Computed values

La14MgIn in #123 by r2SCAN → energy above the convex hull 21 meV/atom, cohesion energy 3.79 eV/atom, density of states at the Fermi level 1.08 per eV per atom, bare Sommerfeld coefficient 40.6 mJ/(mol K²), density 6.08 g/cm^3